Compound  Symmetry  System  Theory  Remark  Result
hexagonal Li3Ba4CuP4  P63/mmc  -  r2SCAN+rVV10  -  formation energy -1.0 eV/atom
triclinic C24H24CoN6O4  P-1  -  r2SCAN+rVV10  -  electron mass (at 7° from b) 11 m_e; electron mass (at 6° from a) 18 m_e
YAu2Zn2  I4/mmm  -  r2SCAN  -  absorption of a small sphere in water (400 to 700 nm) 24 μm²/μm³; absorption of a small sphere in water (700 to 1350 nm) 3.9 μm²/μm³
orthorhombic SrCa2Ir  Cmcm  -  r2SCAN  -  plasma frequency 2.82 eV; rms Fermi velocity 4.14 ×10⁵ m/s; resistivity times mean free path 26.3 ×10⁻¹⁶ Ω m²; lowest plasma frequency 2.63 eV; highest plasma frequency 3.08 eV; resistivity times mean free path along best axis 22.5 ×10⁻¹⁶ Ω m²
Sr2ZnP2  Ibam  Zn on P's site  DD-RSH-CAM  further charges may be stable  transition level above valence band (0/-1) 1.41 eV; transition level below conduction band (0/-1) 0.21 eV
monoclinic Sc2GeTe4  C2/m  -  G₀W₀@r2SCAN (with r2SCAN's spin-orbit coupling added)  -  calculated excess of the least direct gap over the band gap by G0W0 with spin-orbit coupling 0.40 eV
C13H20N2O5  C2/c  -  r2SCAN+rVV10  -  mean Bader basin volume (C) 8.3 Å³; mean Bader basin volume (H) 6.0 Å³; mean Bader basin volume (O) 15.3 Å³; mean Bader basin volume (N) 14.4 Å³
monoclinic InSbTe2  C2/m  -  PET-MAD-S 1.6 (machine-learned potential)  -  volume 37 Å³/atom
hexagonal NaAlPH  P63mc  -  r2SCAN+rVV10  -  density 1.99 g/cm³; energy above competing phases -66 meV/atom; cohesive energy 3.27 eV/atom
triclinic C4H12CaO10  P-1  (001) surface, top layer O, then H  r2SCAN+rVV10  -  filled surface states above valence top 0.40 eV; tensile surface stress averaged over directions 0.2 N/m
rhombohedral Cd2ScSbO6  R3  -  r2SCAN  -  electron effective mass 0.32 m_e
monoclinic Cd4GeSiO8  P2/m  +2.4% biaxial strain in the (010) plane  HSE06  doubtful: two programs disagree under PBEsol  hole mass (harmonic mean over directions) 1.585 m_e
rhombohedral Pd5In  R32  -  r2SCAN  -  density of states within about 0.2 eV of the Fermi level 0.732 states/eV per atom; Drude plasma energy (mean over directions) 4.827 eV; Drude plasma energy (in the basal plane) 5.272 eV; Drude plasma energy (along c) 3.783 eV; resistivity times mean free path, ρλ (mean over directions) 10.96 10⁻¹⁶ Ω m²; resistivity times mean free path, ρλ (in the basal plane) 9.191 10⁻¹⁶ Ω m²
hexagonal Mg3PdGa3Si2  P-62m  -  r2SCAN  -  states at the Fermi level per eV per atom of its element (Pd 4d) 0.044; states at the Fermi level per eV per atom of its element (Ga 4s) 0.037; states at the Fermi level per eV per atom of its element (Ga 4p) 0.19; states at the Fermi level per eV per atom of its element (Si 3p) 0.30
monoclinic SrCaI4  P2/m  -  HSE06  -  calculated least direct gap 4.52 eV; calculated band gap with spin-orbit coupling 4.20 eV; calculated least direct gap with spin-orbit coupling 4.22 eV
monoclinic BaPt2GeSb  P21/m  -  r2SCAN  -  unscreened plasma energy of free electrons 4.32 eV; least unscreened plasma energy over polarisations 2.92 eV; lowest plasmon 12.30 eV; plasmonic quality −ε1/ε2 at 633 nm 0.55; sunlight absorbed by an opaque piece 42 %; daylight through a 10 nm film 42 %